First-principles data

When trigonal ordered Cd0.75Zn0.25Te (P3m1, trigonal) is calculated with r2SCAN meta-GGA, the cell volume is 268.6 Å³, the number of atoms in the cell is 8 and the volume per atom is 33.58 Å³.
We ran PET-MAD (a learned potential that was trained on r²SCAN), at its own relaxed structure and not DFT's on D022 TaPd3 (I4/mmm, tetragonal) and found that its volume of the unit cell is 121.4 Å³ and its number of atoms in the cell is 8.
We ran TM on trigonal NbVW (P3m1, trigonal) and found that its unit cell volume is 46.88 Å³ and its number of formula units Z is 1.
When tetragonal NaCrTe (P4/nmm, tetragonal) is calculated with r2SCAN meta-GGA, the unit-cell volume (6 atoms) is 147.5 Å³.
We ran r2SCAN meta-GGA on RuIr3 (Pmmm) and found that its unit cell volume (Z = 1) is 56.42 Å³.
We ran r²SCAN+D3 on SiH3 (P21/c) and found that its unit-cell volume is 209.1 Å³, its number of atoms in the cell is 16 and its volume per atom is 13.07 Å³.
We ran r2SCAN meta-GGA on trigonal BaCdSbH (P-3m1, trigonal) and found that its unit-cell volume (8 atoms) is 211.8 Å³.
When orthorhombic CaMg2CdO4 (Cmmm, orthorhombic) is calculated with r2SCAN meta-GGA, the cell volume V is 186.6 Å³ and the number of formula units Z is 2.
We ran PET-OMat-S (machine-learned potential) on trigonal InBN2 (P3m1, trigonal) and found that its volume of the unit cell (4 atoms) is 43.03 Å³.
When orthorhombic Ga2AlP2Bi (Imm2, orthorhombic) is calculated with DFT (PBEsol), the unit cell volume (12 atoms) is 281.4 Å³ and the volume per atom is 23.45 Å³.
When monoclinic Ni2MnO4 (C2/c, monoclinic) is calculated with r²SCAN+U, the unit cell volume (28 atoms) is 285.6 Å³.
When tetragonal Nd2ZnO4 (I4/mmm, tetragonal) is calculated with SevenNet-0 (machine-learned potential), the cell volume V (Z = 2) is 198.8 Å³ and the volume per atom is 14.20 Å³.
We ran r2SCAN meta-GGA on Y3TaInAlSi4 (Pm) and found that its unit cell volume is 196.9 Å³ and its number of formula units Z is 1.
When orthorhombic AlTaO4 (Cmmm, orthorhombic) is calculated with DFT (PBE), the unit cell volume is 126.6 Å³ and the number of atoms in the cell is 12.
When hexagonal ZrV3S6 (P6322, hexagonal) is calculated with r2SCAN meta-GGA, the conventional cell volume (20 atoms) is 362.6 Å³ and the volume per atom is 18.13 Å³.
When trigonal Ba2MgMoN4 (P3121, trigonal) is calculated with r2SCAN meta-GGA, the volume of the conventional unit cell (Z = 3) is 441.4 Å³.